Simulation summary

bismuthinite (Bi2S3) [Pnma]
functional: r²SCAN+rVV10 shifted to the HSE06 gap
theoretical absorption edge offset above E$_g$: 0.19 eV
energy at which direct absorption first reaches 10 per micrometre: 2.43 eV
direct-transition absorption coefficient α(589 nm): 0.58 per μm
theoretical maximum power conversion efficiency of a 0.5 μm thick solar cell from direct absorption: 18.5 %

Al1 Ga1 La1 Y1 [Amm2]
functional: MACE-MPA-0 (machine-learned potential)
formation energy: -0.51 eV atom⁻¹

gallium fluoride [Cmcm], electron transport
functional: r²SCAN + SOC
(PF/τ)_max (300 K): 3.0 ×10¹⁰ W/(m K² s)
(PF/τ)_max (600 K): 8.4 ×10¹⁰ W/(m K² s)
(PF/τ)_max (900 K): 15 ×10¹⁰ W/(m K² s)

S2 Se4 W2 Zr1 [C2]
functional: r²SCAN+rVV10
theoretical band gap E$_g$: 0.00 eV

CaPtIn2 [Cmcm]
functional: PBEsol + SOC
plasma frequency along the a axis: 4.7 eV
b-axis plasma energy: 3.7 eV
Drude plasma energy ħω_p in the c direction: 5.0 eV

Au1 Ga1 O4 Zr1 [C2/m]
functional: r²SCAN+rVV10
magnetic moment: 0.00 μB/atom

K1 Se6 U2 [Immm]
functional: r²SCAN+rVV10
selenium 4p band centre (filled states only, Fermi level at zero): -2.81 eV

C$_{32}$H$_{26}$CuN$_8$O$_{10}$ [P$\bar{1}$]
functional: r²SCAN+rVV10
theoretical band gap E$_g$: 2.02 eV

B$_{0.61}$C$_{0.21}$N$_{0.18}$ glass (2.033 g/cm3)
functional: r²SCAN with HSE06's shift
remark: a learned potential made the glass; this method failed a lab check: refractive index
refractive index n at λ = 633 nm: 2.784

Hf1 N1 Ta1 [P3m1]
functional: r²SCAN
average volume per atom: 14.3 Å3/atom

Ge4 Hf3 Sc2 [P2$_1$/c]
functional: r²SCAN, for the best-conducting or the mean polarisation
remark: above a zero of ε1 at 0.96 eV that is too damped to count
lowest plasmon energy ħω_p (highest-conductivity or averaged polarization): 17.31 eV

Al1 Nb1 [Fd$\bar{3}$m]
functional: r²SCAN
DOS within ~0.2 eV of E$_F$: 0.674 states/eV per atom
unscreened plasma energy averaged over polarisation directions: 5.152 eV
product of resistivity and electron mean free path, averaged over directions: 10.66 10⁻¹⁶ Ω m²

Chevrel phase CaMo$_6$S$_8$, iodine-for-sulfur substitution (next to 1 Ca and 3 Mo), 6.25% I
functional: vdW-DF3-opt2
DOS within ~0.4 eV of E$_F$: 0.488 states/eV per atom

Pt9In2Al [P4/mmm]
functional: r²SCAN
(ρλ)_max (worst transport axis): 16.1 ×10⁻¹⁶ Ω m²

Cl6 Cs2 Nb1 [I4/mmm]
functional: r²SCAN+rVV10
average volume per atom: 29.7 Å3/atom

C$_{15}$H$_{17}$FN$_2$O$_2$ [P$\bar{1}$]
functional: r²SCAN+rVV10
average volume of carbon atoms by Bader partitioning: 9.2 Å³
average volume of hydrogen atoms by Bader partitioning: 6.5 Å³
average volume of oxygen atoms by Bader partitioning: 15.4 Å³
average volume of nitrogen atoms by Bader partitioning: 12.6 Å³
average volume of fluorine atoms by Bader partitioning: 14.8 Å³

chalcopyrite zinc tin phosphide
functional: OFR2
elastic modulus C$_{33}$: 110 GPa
elastic modulus C$_{44}$: 54.0 GPa
elastic modulus C$_{66}$: 53.9 GPa

rock-salt CoO [Fm-3m]
functional: HSEsol
high-frequency relative permittivity: 5.09
lab value: electronic permittivity = 5.3 (295 K)

Ag1 F8 Ni2 Zn1 [C2/m]
functional: r²SCAN+U
electron occupation of the 2p subshell per fluorine atom: 5.7
fluorine 2p band centre (filled states only, valence band top at zero): -3.64 eV

Ag2 Ba1 S1 Se1 [I4cm]
functional: r²SCAN + SOC
hole-band spin splitting: 30 meV
spin splitting Δ$_{CB}$: 0.00 meV
k-linear conduction-band spin-splitting coefficient: 0.18 eV Å

Y3Cu4Si4 [Immm]
functional: r²SCAN
theoretical band gap E$_g$: 0.00 eV

Cd2 Cu9 Mg4 O18 Sb3 [C2/m]
functional: HSE
theoretical band gap E$_g$: 2.03 eV

Ca2CmSbO6 [Pc]
functional: HSE
theoretical E$_g$ (direct): 5.32 eV
theoretical E$_g$^SOC: 4.61 eV

Ti2TaIn [P4/mmm]
functional: r²SCAN
C$_{11}$: 174 GPa
C$_{12}$: 110 GPa
C$_{13}$: 89.2 GPa
C$_{33}$: 154 GPa
C$_{44}$: 89.2 GPa
C$_{66}$: 81.6 GPa

CuAg4Zn4 [I4/mmm], on the lattice of AuAg4Zn4
functional: MACE-MPA-0 (machine-learned potential)
remark: doubtful: it relaxed to a cell whose proportions differ from the given one's by over 8%
elastic modulus C$_{11}$: 74.64 GPa
elastic modulus C$_{12}$: 60.05 GPa
elastic modulus C$_{13}$: 69.16 GPa
elastic modulus C$_{33}$: 68.59 GPa
elastic modulus C$_{44}$: 45.18 GPa

Ir1 Pd2 Te6 [C2/m]
functional: r²SCAN+rVV10
imaginary part of the interband dielectric function at 3 eV: 11
imaginary part of the interband dielectric function at 5 eV: 6.0

Hf1 Mg1 Pd6 [P4/mmm]
functional: r²SCAN
avg. Bader charge (Mg): 1.61 e
avg. Bader charge (Hf): 1.86 e
avg. Bader charge (Pd): -0.58 e

B1 O5 Sb1 Zn1 [C2/c]
functional: r²SCAN
absolute value of eQV_zz/h at the antimony nucleus: 76.1 MHz
highest Sb NQR frequency: 20.5 MHz
EFG V$_{zz}$ (B): 0.37 ×10²¹ V/m²
(V$_{xx}$ − V$_{yy}$)/V$_{zz}$ at the B site: 0.57
absolute value of eQV_zz/h at the boron nucleus: 0.367 MHz
highest B NQR frequency: 0.193 MHz

Rh5CuAl4 [P4/mmm]
functional: r²SCAN
cell parameter a: 2.971 Å
cell parameter along the c axis: 14.84 Å
ρ$_{calc}$: 8.696 g/cc
⟨d$_{NN}$⟩: 2.542 Å
minimum distance between any two atoms: 2.507 Å

Au1 Ba1 Ge3 Sr1 [Fmmm]
functional: r²SCAN
EFG V$_{zz}$ (Ba): -2.55 ×10²¹ V/m²
(V$_{xx}$ − V$_{yy}$)/V$_{zz}$ at the Ba site: 0.88
absolute value of eQV_zz/h at the barium nucleus: 14.5 MHz
highest Ba NQR frequency: 8.15 MHz
EFG V$_{zz}$ (Sr): 0.42 ×10²¹ V/m²

Ga1 Li2 Se4 Tl1 [I$\bar{4}$]
functional: r²SCAN+rVV10
effective mass of holes in the a–b plane: 1.0 mₑ
hole effective mass along [001]: 0.94 mₑ

Hf1 Nb2 Pd15 Si3 [Cmmm], +1.6% uniaxial strain along [010], other dimensions held
functional: r²SCAN
⟨d$_{NN}$⟩: 2.559 Å
shortest Si–neighbor distance in the first coordination shell: 2.461 Å
distance from Si to its farthest first-shell neighbor: 2.470 Å